Simulation summary

Pd12Al3Bi (P4/mmm) by DFT (r2SCAN) => n(Pd 4d) per atom summed over filled states 9.3, DOS-weighted average of E − EF over occupied Pd 4d states -2.81 eV, n(Al 3p) per atom summed over filled states 1.9, DOS-weighted average of E − EF over occupied Al 3p states -3.91 eV, n(Bi 6s) per atom summed over filled states 1.7, DOS-weighted average of E − EF over occupied Bi 6s states -11.22 eV
Re6CoNi (P-6m2) by DFT (PBEsol) => near-Fermi-level density of states (DOS, window half-width ≈ 0.2 eV) 0.807 states/eV per atom
Pb3CdTe4 (C2/m) by DFT (r2SCAN) (remark: without LO-TO splitting) => ω_max(Γ) 112 cm⁻¹
FeNi9Cu2 (P4/mmm) by LAK => near-Fermi-level density of states (DOS, window half-width ≈ 0.4 eV) 0.799 states/eV per atom, spin polarisation of the electronic states near the Fermi level -65.99 %, largest on-site spin moment 3.187 μ_B
Rb3Tl(SeO4)2 (P-3m1) by DFT (r2SCAN) => ΔHf -1.37 eV atom⁻¹
β-Si3N4 (P63/m), P on Si's site next to a vacancy of Si by hybrid DFT (HSE06) (remark: P_Si–v_Si can rearrange into a lower defect) => total magnetic moment in charge state -3 0 μ_B
ScI3 (scandium iodide) (R-3), Cu at an interstitial site by r2SCAN+rVV10 with HSE06 band edges (remark: further charges may be stable) => (+1/+2) thermodynamic transition level above the valence band edge 0.18 eV, (+1/+2) thermodynamic transition level below the conduction band edge 2.86 eV, (0/+1) thermodynamic transition level above the valence band edge 2.44 eV, (0/+1) thermodynamic transition level below the conduction band edge 0.60 eV
Te2O5 (ditellurium pentoxide) (P21), vacancy on the Te sublattice, site 2a at 0.14 0 0.38, in equilibrium with the phases into which the crystal would decompose by r2SCAN with HSE06 band edges (remark: further charges may be stable) => defect formation energy with EF halfway between the VBM and CBM 5.02 eV
BaBi2Al4O12 (I4/m) by DFT (r2SCAN) => bulk modulus B0 145 GPa
Al2AsSb (P-4m2) by DFT (LDA) => minimum optical phonon frequency ω_min at the Γ point (imaginary modes negative) 76.25 cm⁻¹
Rb2Zn2As2Br (I4/mmm), (001) slab by DFT (r2SCAN) => surface formation energy 0.34 J m-2
CaIrIn4 (Cmcm) by DFT (r2SCAN) => mean Ca Bader volume 15.0 Å3, mean Ir Bader volume 26.1 Å3, mean In Bader volume 24.8 Å3
Sr2N2Cl (C2/c), (010) surface, 4.1 Å film by DFT (LDA) (remark: doubtful) => work function Φ 1.43 eV
KTlCa2Br6 (R3) by sX-LDA => calculated energy band gap 4.62 eV
Cu5GaO4 (P21/c) by DFT (r2SCAN) => ΔHf -0.84 eV atom⁻¹
CaLaPdCu (F-43m) by DFT (r2SCAN) => near-Fermi-level density of states (DOS, window half-width ≈ 0.4 eV) 0.614 states/eV per atom
KSr4(BO3)3 (Ama2), p-type transport by HSE06 + SOC (remark: The holes are so heavy that they may hop rather than move in bands, which the calculation assumes) => (S²σ/τ)_max at room temperature 4.2 ×10¹⁰ W/(m K² s), (S²σ/τ)_max at T = 600 K 3.5 ×10¹⁰ W/(m K² s), (S²σ/τ)_max at T = 900 K 2.9 ×10¹⁰ W/(m K² s)
HgBeSe2 (Pna21), N replacing Se, site 4a at 0.05 0.6 0.67, in the growth that favours it most by r2SCAN with HSE06 band edges => defect formation energy of the +1 charge state for EF at the valence band edge 2.90 eV, defect formation energy of the -1 charge state for EF at the valence band edge 3.38 eV
6H-zinc selenide (P63mc) by DFT (r2SCAN) => maximum longitudinal piezoelectric coefficient e33* 0.02 C/m2, largest longitudinal piezoelectric modulus d 0.3 pC/N, largest shear component of the piezoelectric strain tensor 0.6 pC/N, magnitude of the hydrostatic piezoelectric strain constant 0.2 pC/N, longitudinal piezoelectric g constant maximised over direction 3.4 mV m/N, largest squared electromechanical coupling coefficient for thickness vibration 0.0 %
Ag3FePd3O8 (C2/m) by r2SCAN+U => D(EF) 0.24 per eV per atom
platinum/H-terminated diamond (110) by DFT (r2SCAN) => interfacial energy 0.82 J m-2
Li2SrO2 (P-3m1) by DD-PBE0 => calculated energy band gap 6.87 eV
LiPdGa2 (Fm-3m) by DFT (r2SCAN) => wavelength of the reflectance dip 600 nm, reflectance at the dip minimum 50 %
Y2NiF8 (C2/m) by r2SCAN+U => elastic tensor component C46 17.3 GPa
Hg2GeTe4 (I-4) by r2SCAN+rVV10 => me* (∥ ab) 0.074 m_e, electron mass parallel to the c-axis 0.096 m_e
SnGeSiS6 (P6322) by r2SCAN+rVV10 => calculated energy band gap 1.20 eV
Hf2ZrGeO8 (I-4) by MACE-MPA-0 (machine-learned potential) (remark: without LO-TO splitting) => ω_max(Γ) 718 cm⁻¹
RbLiMnI4 (I-4) by r2SCAN+U+rVV10 shifted to the HSE06 gap => ordinary refractive index at 589 nm 1.92, refractive index at 589 nm for light polarized along c 1.81
Sr3Zn2 (R-3c) by DFT (r2SCAN) => ΔHf -0.10 eV atom⁻¹
Cs2MoI3Br3 (P-3m1), +1% biaxial strain in the (0001) plane by DFT (PBEsol) => calculated energy band gap 0.00 eV
SrPdF6 (Fm-3m), +3% biaxial strain in the (001) plane, other dimensions held by HSEsol => minimum optical phonon frequency ω_min at the Γ point (imaginary modes negative) 41.19 cm⁻¹
InGa3Sn2 (Cmmm) by DFT (r2SCAN) => absorption cross section per unit volume of a small sphere in water from 400 to 700 nm 3.3 μm²/μm³, absorption cross section per unit volume of a small sphere in water from 700 to 1350 nm 0.91 μm²/μm³